orthorhombic YSn [Cmcm, No. 63] by DFT (r2SCAN) (remark: metallic, and in good metals electrons carry most of the heat) => B/G ratio 1.71, longitudinal wave velocity 4.42 km/s, transverse elastic wave velocity vt 2.53 km/s, average sound velocity 2.81 km/s, Debye characteristic temperature 277 K, κL,min 0.58 W/(m K)
orthorhombic Al4VO7 [Cmcm, No. 63] by r2SCAN+U => B/G ratio 2.26, longitudinal wave velocity 8.02 km/s, transverse elastic wave velocity vt 4.23 km/s, average sound velocity 4.73 km/s, Debye characteristic temperature 625 K, κL,min 1.8 W/(m K)
tetragonal Hf3Co2Au [P4/mmm, No. 123] by DFT (r2SCAN) (remark: metallic, and in good metals electrons carry most of the heat) => B/G ratio 2.58, longitudinal wave velocity 4.08 km/s, transverse elastic wave velocity vt 2.06 km/s, average sound velocity 2.31 km/s, Debye characteristic temperature 267 K, κL,min 0.69 W/(m K)
monoclinic La3Cu2In3 [C2/m, No. 12] by DFT (r2SCAN) (remark: metallic, and in good metals electrons carry most of the heat) => B/G ratio 2.60, longitudinal wave velocity 3.37 km/s, transverse elastic wave velocity vt 1.70 km/s, average sound velocity 1.91 km/s, Debye characteristic temperature 192 K, κL,min 0.43 W/(m K)
tetragonal Cs2HgSiTe4 [I-42m, No. 121] by r2SCAN+rVV10 => B/G ratio 2.09, longitudinal wave velocity 2.41 km/s, transverse elastic wave velocity vt 1.30 km/s, average sound velocity 1.45 km/s, Debye characteristic temperature 129 K, κL,min 0.25 W/(m K)
trigonal Y3Sb2As [P-3m1, No. 164] by r2SCAN+rVV10 (remark: metallic, and in good metals electrons carry most of the heat) => B/G ratio 1.57, longitudinal wave velocity 4.75 km/s, transverse elastic wave velocity vt 2.79 km/s, average sound velocity 3.09 km/s, Debye characteristic temperature 304 K, κL,min 0.63 W/(m K)
tetragonal YMo2Ge2C [P4/mmm, No. 123] by DFT (r2SCAN) (remark: metallic, and in good metals electrons carry most of the heat) => B/G ratio 2.22, longitudinal wave velocity 6.10 km/s, transverse elastic wave velocity vt 3.24 km/s, average sound velocity 3.62 km/s, Debye characteristic temperature 425 K, κL,min 1.1 W/(m K)
monoclinic Y3Si3O10F [P2_1/c, No. 14] by DFT (r2SCAN) => B/G ratio 2.15, longitudinal wave velocity 7.10 km/s, transverse elastic wave velocity vt 3.81 km/s, average sound velocity 4.25 km/s, Debye characteristic temperature 547 K, κL,min 1.5 W/(m K)
tetragonal Ti4BiSb [I4mm, No. 107] by DFT (r2SCAN) (remark: metallic, and in good metals electrons carry most of the heat) => B/G ratio 2.24, longitudinal wave velocity 4.49 km/s, transverse elastic wave velocity vt 2.37 km/s, average sound velocity 2.65 km/s, Debye characteristic temperature 292 K, κL,min 0.70 W/(m K)
triclinic Ni2ScGeO6 [P1, No. 1] by r2SCAN+U => B/G ratio 2.19, longitudinal wave velocity 7.73 km/s, transverse elastic wave velocity vt 4.12 km/s, average sound velocity 4.60 km/s, Debye characteristic temperature 637 K, κL,min 1.9 W/(m K)
BiSc5Te4 [Immm] by r2SCAN+rVV10 (remark: metallic, and in good metals electrons carry most of the heat) => B/G ratio 1.96, longitudinal wave velocity 4.34 km/s, transverse elastic wave velocity vt 2.39 km/s, average sound velocity 2.66 km/s, Debye characteristic temperature 269 K, κL,min 0.59 W/(m K)
triclinic GaSeS [P1, No. 1] by r2SCAN+rVV10 => B/G ratio 1.53, longitudinal wave velocity 3.56 km/s, transverse elastic wave velocity vt 2.11 km/s, average sound velocity 2.33 km/s, Debye characteristic temperature 243 K, κL,min 0.53 W/(m K)
tetragonal La10Ge4N3 [I4/mmm, No. 139] by DFT (r2SCAN) (remark: metallic, and in good metals electrons carry most of the heat) => B/G ratio 1.95, longitudinal wave velocity 4.26 km/s, transverse elastic wave velocity vt 2.35 km/s, average sound velocity 2.62 km/s, Debye characteristic temperature 263 K, κL,min 0.56 W/(m K)
Mg2PdGa3 [P63/mmc] by DFT (r2SCAN) (remark: metallic, and in good metals electrons carry most of the heat) => B/G ratio 2.39, longitudinal wave velocity 4.80 km/s, transverse elastic wave velocity vt 2.49 km/s, average sound velocity 2.78 km/s, Debye characteristic temperature 324 K, κL,min 0.83 W/(m K)
tetragonal Cu2NiAsS4 [I-42m, No. 121] by DFT (r2SCAN) (remark: metallic, and in good metals electrons carry most of the heat) => B/G ratio 2.73, longitudinal wave velocity 5.08 km/s, transverse elastic wave velocity vt 2.52 km/s, average sound velocity 2.83 km/s, Debye characteristic temperature 322 K, κL,min 0.82 W/(m K)
cubic Eu4Bi3 [I-43d, No. 220] by r2SCAN+rVV10 (remark: metallic, and in good metals electrons carry most of the heat) => B/G ratio 1.60, longitudinal wave velocity 2.91 km/s, transverse elastic wave velocity vt 1.70 km/s, average sound velocity 1.89 km/s, Debye characteristic temperature 174 K, κL,min 0.34 W/(m K)